Simulation summary

Q: What does r²SCAN give for the (001) surface of Y5Co2Te2 (Cmcm)?
A: The surface energy γ is 0.54 J/m^2.

Task: estimate the r2SCAN+U result for MgNiPt₂O₆ (Cmmm).
Answer: average LO phonon energy 47 meV

Q: What does r²SCAN give for a (001) slab of Ba₉Ge₄O (I4/m) (terminated by Ba₉Ge₄O over Ba₉Ge₄O)?
A: The surface energy γ is 0.52 J/m^2.

Q: What does HSE06+SOC give for p-type conduction in Lu₂MgGe₂ (P4/mbm)?
A: The 300 K Seebeck coefficient when doped to 1e+18 carriers per cubic centimeter is 3 uV/K, the 300 K Seebeck coefficient when doped to 1e+19 carriers per cubic centimeter is 3 uV/K, the 300 K Seebeck coefficient when doped to 1e+20 carriers per cubic centimeter is 3 uV/K and the 300 K Seebeck coefficient when doped to 1e+21 carriers per cubic centimeter is 2 uV/K.

Task: estimate the r2SCAN+U result for monoclinic bismuth iron molybdate.
Answer: shear modulus G 38 GPa and tensile modulus 99 GPa

Q: What does PBEsol+D3 give for K2SrZn2Se3S (P1)?
A: The calculated energy band gap is 1.42 eV.

Q: What does r2SCAN+rVV10 give for RbPSe₂S (Immm) (at 300 K)?
A: The phonon frequency at 50% of cumulative κ_lat (grain size 100 nm) is 34 cm^-1 and the phonon frequency at 90% of cumulative κ_lat (grain size 100 nm) is 430 cm^-1.

Task: estimate the HSE result for ZrNb₆C₂N₅ (Imm2).
Answer: mean atomic volume 10.9 A^3/atom

Q: What does Boltzmann equation in the hybrid HSE06, with Sb's mass set to 74.9 give for CuAl₃Sb₂Te₂ (P-4m2) (temperature: 300, grain: 20, mass of: Sb, mass: 74.9)?
A: The HSE06 Boltzmann-transport mean phonon thermal conductivity at 300 K with mass substitution on one element is 11.67 W/m-K, the largest eigenvalue of the κl tensor at 300 K (Peierls–Boltzmann equation, HSE06, mass of one species rescaled) is 14.01 W/m-K, the smallest principal value of the HSE06 BTE lattice thermal conductivity tensor at 300 K with the mass of one element artificially altered is 6.97 W/m-K, the HSE06 BTE anisotropy factor of κ_lat (max/min over directions) at T = 300 K with the mass of one atomic species changed is 2.01, the average isotopically pure lattice thermal conductivity at 300 K (BTE, HSE06, atomic mass of one element changed) is 11.95 W/m-K and the mean relative phonon linewidth at 300 K (BTE, HSE06, one element's mass changed) is 0.76 %.

Q: What does HSE give for C on N's site next to O on N's site in β-Si3N4 (P63/m) (remark: shallow levels aren't counted)?
A: The max. stable charge state is 2 e.

Q: What does r²SCAN give for Y₂Rh₅CuSi₂ (P4/mbm)?
A: The Vzz(Y) is -6.37 ×10²¹ V/m², the electric field gradient asymmetry η at the yttrium nucleus is 0.78, the Vzz(Cu) is 0.73 ×10²¹ V/m², the electric field gradient asymmetry η at the copper nucleus is 0.00, the size of the Cu NMR quadrupolar coupling CQ is 3.86 MHz and the highest-frequency Cu NQR line is 1.93 MHz.

Task: estimate the r²SCAN result for LaTiAs (P4/nmm).
Answer: As 4s orbital occupancy per atom 1.5, band center ε_4s − EF of occupied As states -11.18 eV, As 4p orbital occupancy per atom 3.8 and band center ε_4p − EF of occupied As states -3.35 eV

In experiments on Cs2HgSn3S8 (P212121), the band gap is 2.72 eV (orthorhombic).
Q: What does r2SCAN+rVV10 with independent particles and HSE06's gap, where absorption reaches 1 per μm give for Cs₂HgSn₃S₈ (P2₁2₁2₁) (on the r2SCAN+rVV10 structure)?
A: The calculated optical gap is 2.65 eV.

Task: estimate the HSE result for Ba₃Ti₄Ta₄O₂₁ (C2/c).
Answer: calculated energy band gap 3.80 eV

Q: What does r²SCAN give for RbVI₃ (P6₃/mmc) (remark: not the ground state; without LO-TO splitting)?
A: The highest Γ-point phonon frequency is 228 cm^-1.

Task: estimate the r2SCAN+U result for LaCoTeO₆ (P312) (at 300 K).
Answer: phonon frequency at 50% of cumulative κ_lat (grain size 100 nm) 88 cm^-1 and phonon frequency at 90% of cumulative κ_lat (grain size 100 nm) 306 cm^-1